Calculated properties

At the r2SCAN level, orthorhombic BaInGa2Ge in Imm2, orthorhombic shows an unscreened free-carrier plasma energy ħω_p of 4.45 eV, a lowest principal unscreened plasma frequency of 1.98 eV, a lowest plasmon energy of 11.81 eV, a percentage of solar radiation absorbed by an opaque slab of 39 %, a visible light transmittance of a 10 nm film of 16 % and a spectral extent of optical hyperbolicity of 0.00 eV.
According to r2SCAN, HfRhAu2 in P4/nmm has an average Bader volume of Hf of 12.6 Å3, an average Bader volume of Rh of 16.9 Å3 and an average Bader volume of Au of 19.4 Å3.
According to r2SCAN+rVV10, monoclinic tin(II) tetrachloroaluminate in C2/c, monoclinic has a magnetization M of 0.0 μB per atom.
At the r2SCAN level, Ca3Rh9Sn3Si2 in P-62m shows an electron occupation of the 3p subshell per silicon atom of 2.7 and a band center ε_3p − E_F of occupied Si states of -4.15 eV.
According to r2SCAN with HSE06 band edges, an antimony self-interstitial in monoclinic SbO2F in Cc, monoclinic (remark: further charges may be stable) has an emission bandwidth at 300 K for electron capture by a center of charge +4 of 0.54 eV.
At the r2SCAN+rVV10 level, trigonal AlSiAsS in P3m1, trigonal shows an energy of exfoliation of 15.1 meV Å⁻², an E_exf of 43 meV/atom, an exfoliation energy from a more stable stacking of 16.3 meV Å⁻² and a work function difference ΔΦ between the two faces of the monolayer of 0.79 eV.
According to r2SCAN, tetragonal Ti5IrPt4 in P4/mmm, tetragonal has a resistivity × MFP, worst axis of 14.8 ×10⁻¹⁶ Ω m².
According to r2SCAN, K2NiF4-type calcium orthogermanate (under biaxial strain of -0.75% in the (100) plane) has an onset of the high-absorption region (α ≥ 10/μm) of 5.479 eV, a 589 nm reflectivity of 10.22 %, a RI at 589 nm of 1.940, an extinction coefficient at 589 nm of 0.000, a RI at 193 nm of 2.499 and an extinction coefficient at 193 nm of 0.390.
At the r2SCAN+rVV10 level, a film of iridium(111) on calcium tungstate (112) (remark: this method failed a lab check: a work of adhesion's change between two substrates) shows a separation work of 0.79 J/m2, a work of adhesion W_ad (at most 2γ_metal) of 0.79 J/m2 and a wetting angle of 137 degrees.
At the r2SCAN with spin–orbit coupling level, holes in tetragonal Ca2Sc2Si2O in I4/mmm, tetragonal (remark: The undoped crystal's own electrons and holes change the coefficient by 10 μV/K or more up to 10²⁰ per cm³ at 300 K, up to 10²⁰ at 600 K and up to 10²¹ at 900 K, and the second set's often at heavier doping and lower temperature too. Those values, of which some even have their sign reversed, hang on the overlap, and on giving electrons and holes the same relaxation time. r2SCAN can close a real gap) shows a (PF/τ)_max (300 K) of 2.1 ×10¹⁰ W/(m K² s), a (PF/τ)_max (600 K) of 6.3 ×10¹⁰ W/(m K² s) and a (PF/τ)_max (900 K) of 12 ×10¹⁰ W/(m K² s).
At the r2SCAN+rVV10 level, a film of titanium nitride (100) [Fm-3m] on copper zinc silicon sulfide (010) [Pmn21] shows a closest atomic contact across the interface of 2.00 Å and an interfacial dipole shift of -0.753 eV.
At the HSE12s level, Zr2Ag2AlGa in P-6m2 shows a calculated energy band gap of 0.0 eV.
According to DD-r2SCANH, triclinic C26H26S2 in P-1, triclinic (at 4 GPa) has a calculated energy band gap of 3.4 eV.
According to LDA, a sheet of Sb2S2Te (bilayer, one layer rotated by 180°, S directly above S) has a calculated E_g (direct) of 1.040 eV.
At the HSE06 level, an indium-vacancy complex (In_Si–V_Si) in silicon shows an association energy for In_Si (q = 0) + V_Si (q = +1) → (In_Si–V_Si) (q = +1) (isolated defects minus complex) of 2.63 eV, an association energy for In_Si (q = -1) + V_Si (q = +1) → (In_Si–V_Si) (q = 0) (isolated defects minus complex) of 2.41 eV, an association energy for In_Si (q = -1) + V_Si (q = 0) → (In_Si–V_Si) (q = -1) (isolated defects minus complex) of 1.95 eV and an association energy for In_Si (q = -1) + V_Si (q = -1) → (In_Si–V_Si) (q = -2) (isolated defects minus complex) of 1.56 eV.
According to r2SCAN+rVV10 with HSE06 band edges, a film of ScPt3(110) [Pm-3m] on indium(III) selenide (10-10) [P61] (remark: this method failed a lab check: a barrier's change between two metals on one substrate) has an electron Schottky barrier of 0.389 eV and a hole Schottky barrier of 1.48 eV.